## rhombohedral CaGeO3 in R-3c, No. 167, start: r²SCAN
G0W0@r2SCAN results
smallest vertical quasi-particle gap at the G₀W₀ level with an r²SCAN reference: 4.48 eV
difference between the direct and fundamental band gaps (G0W0 from r2SCAN): 0.14 eV

## triclinic CrFeNaF6 in P1, No. 1
DFT-PBE results
net spin moment: 0.11 μ_B/atom

## orthorhombic BiLi2Cs in Pmmn, No. 59
DFT-HSE06 results
calculated minimum direct energy gap: 0.84 eV

## double perovskite NbAlCa2O6
DFT-r2SCAN results
net spin moment: 0.00 μ_B/atom

## orthorhombic ordered Sn0.75Ge0.25O2 in Immm, No. 71
rigid-ion Morse (force field) results
ΔE_mix vs. P42/mnm SnO2 and P42/mnm GeO2: 29.19 meV/atom

## FeTiO3 in P1
r2SCAN+U results
largest atomic magnetic moment: 3.83 μ_B
magnetic polarization J: 0.00 T
lowest energy among non-FM spin configurations, referenced to FM: -46 meV per magnetic atom
experimental value: FeTiO3 (R-3): ordered moment 4 μB (for Fe, approximate, neutron diffraction)

## trigonal Al3PAs2 in P3m1, No. 156, under biaxial strain of +2% in the (10-10) plane
PET-OMat-S+D3(BJ) (machine-learned potential) results
E_strain: 8.179 meV/atom
average in-plane stress (σ_xx + σ_yy)/2 (tensile > 0): 2.952 GPa

## elpasolite YLiCs2Cl6, under an applied pressure of 3 GPa
DFT-PBE results
total (electronic + ionic) dielectric constant: 8.2